Simulation summary

formula & space group & method & energy relative to wurtzite [meV atom⁻¹] \\
\hline
β-BeO & - & PET-OMAD-S (machine-learned potential) & 17.27 \\
ZnSe & #194 & PET-OMAD-S (machine-learned potential) & 269.6 \\
sphalerite-type CdSe & - & MACE-MPA-0 (machine-learned potential) & 3.14 \\
rock-salt ZnO & Fm-3m & PBEsol & 110.2 \\
zinc-blende CdS & - & r2SCAN & 2.68 \\
c-BN & - & r²SCAN+rVV10 & -19.53 \\